r2SCAN+rVV10 run on LiPuZrSe4 (No. 74) finished: average Bader volume per Li atom = 4.2 Å^3, average Bader volume per Pu atom = 21.2 Å^3, average Bader volume per Zr atom = 13.6 Å^3, average Bader volume per Se atom = 37.0 Å^3
r²SCAN run on rhodium(III) phosphate (No. 74) finished: average Bader volume per Rh atom = 11.9 Å^3, average Bader volume per P atom = 2.9 Å^3, average Bader volume per O atom = 13.7 Å^3
r²SCAN run on Ag4B9Se9 (P-1) finished: average Bader volume per Ag atom = 23.6 Å^3, average Bader volume per B atom = 7.2 Å^3, average Bader volume per Se atom = 31.3 Å^3
r²SCAN run on Fe3AgN (Pm-3m) finished: average Bader volume per Fe atom = 10.7 Å^3, average Bader volume per Ag atom = 17.4 Å^3, average Bader volume per N atom = 8.9 Å^3
r²SCAN run on Ca2MgPN (No. 123) finished: average Bader volume per Ca atom = 13.1 Å^3, average Bader volume per Mg atom = 6.9 Å^3, average Bader volume per P atom = 40.3 Å^3, average Bader volume per N atom = 19.7 Å^3
r²SCAN run on TaNbZn (No. 65) finished: average Bader volume per Ta atom = 17.3 Å^3, average Bader volume per Nb atom = 16.8 Å^3, average Bader volume per Zn atom = 15.7 Å^3
r²SCAN run on orthorhombic CsCu5S3 finished: average Bader volume per Cs atom = 35.4 Å^3, average Bader volume per Cu atom = 12.4 Å^3, average Bader volume per S atom = 23.6 Å^3
r²SCAN run on TiPdCu2 (No. 59) finished: average Bader volume per Ti atom = 9.6 Å^3, average Bader volume per Pd atom = 17.7 Å^3, average Bader volume per Cu atom = 13.1 Å^3
r²SCAN run on VAgSb (No. 129) finished: average Bader volume per V atom = 12.6 Å^3, average Bader volume per Ag atom = 22.2 Å^3, average Bader volume per Sb atom = 26.9 Å^3
r2SCAN+rVV10 run on Ba2Eu2BiAsO (No. 107) finished: average Bader volume per Ba atom = 30.7 Å^3, average Bader volume per Eu atom = 20.3 Å^3, average Bader volume per Bi atom = 52.0 Å^3, average Bader volume per As atom = 43.8 Å^3, average Bader volume per O atom = 15.1 Å^3
r2SCAN+rVV10 run on K2CaSn2S4 (C2/m) finished: average Bader volume per K atom = 22.1 Å^3, average Bader volume per Ca atom = 13.1 Å^3, average Bader volume per Sn atom = 26.6 Å^3, average Bader volume per S atom = 35.8 Å^3
r2SCAN+rVV10 run on Fr5AgCl4 (No. 139) finished: average Bader volume per Fr atom = 45.9 Å^3, average Bader volume per Ag atom = 48.1 Å^3, average Bader volume per Cl atom = 40.4 Å^3
r²SCAN run on ZnSn2F6 (No. 14) finished: average Bader volume per Zn atom = 8.4 Å^3, average Bader volume per Sn atom = 26.3 Å^3, average Bader volume per F atom = 15.8 Å^3
r2SCAN+U run on CaInNpCl6 (P-31c) finished: average Bader volume per Ca atom = 13.2 Å^3, average Bader volume per In atom = 33.4 Å^3, average Bader volume per Np atom = 21.6 Å^3, average Bader volume per Cl atom = 36.8 Å^3
r²SCAN run on K3La(PO4)2 (P21/m) finished: average Bader volume per K atom = 18.2 Å^3, average Bader volume per La atom = 18.0 Å^3, average Bader volume per P atom = 2.8 Å^3, average Bader volume per O atom = 15.8 Å^3
r²SCAN run on HfTi2Ir (No. 71) finished: average Bader volume per Hf atom = 16.4 Å^3, average Bader volume per Ti atom = 12.8 Å^3, average Bader volume per Ir atom = 26.4 Å^3
r²SCAN run on KZnP3O9 (No. 146) finished: average Bader volume per K atom = 19.9 Å^3, average Bader volume per Zn atom = 8.5 Å^3, average Bader volume per P atom = 3.0 Å^3, average Bader volume per O atom = 16.5 Å^3
r²SCAN run on CeAc3N4 (No. 31) finished: average Bader volume per Ce atom = 20.0 Å^3, average Bader volume per Ac atom = 23.5 Å^3, average Bader volume per N atom = 17.9 Å^3
r2SCAN+U run on ZnCoP2O7 (No. 2) finished: average Bader volume per Zn atom = 10.2 Å^3, average Bader volume per Co atom = 9.3 Å^3, average Bader volume per P atom = 2.8 Å^3, average Bader volume per O atom = 13.4 Å^3
r2SCAN+rVV10 run on C15H18Cl2O3 (No. 2) finished: average Bader volume per C atom = 8.8 Å^3, average Bader volume per H atom = 6.3 Å^3, average Bader volume per O atom = 16.2 Å^3, average Bader volume per Cl atom = 29.0 Å^3
r²SCAN run on Pt2In14Ga3O8F15 (No. 148) finished: average Bader volume per Pt atom = 26.8 Å^3, average Bader volume per In atom = 18.8 Å^3, average Bader volume per Ga atom = 8.0 Å^3, average Bader volume per O atom = 13.6 Å^3, average Bader volume per F atom = 14.5 Å^3
r²SCAN run on Ca4AgIn12 (No. 229) finished: average Bader volume per Ca atom = 15.3 Å^3, average Bader volume per Ag atom = 23.4 Å^3, average Bader volume per In atom = 29.4 Å^3
r²SCAN run on La2Ir4Sn3Ge (No. 115) finished: average Bader volume per La atom = 21.7 Å^3, average Bader volume per Ir atom = 24.3 Å^3, average Bader volume per Sn atom = 18.3 Å^3, average Bader volume per Ge atom = 16.5 Å^3
r²SCAN run on Sr3Au6Ge2Si (No. 164) finished: average Bader volume per Sr atom = 20.0 Å^3, average Bader volume per Au atom = 28.1 Å^3, average Bader volume per Ge atom = 29.3 Å^3, average Bader volume per Si atom = 10.5 Å^3